Computed values

NaGaTe2 (No. 140) by r²SCAN → conventional cell volume 466.2 Å³, number of atoms in the cell 16, volume per atom 29.14 Å³
MoOs2B (P-6m2) by r²SCAN → unit-cell volume 50.28 Å³, number of atoms in the cell 4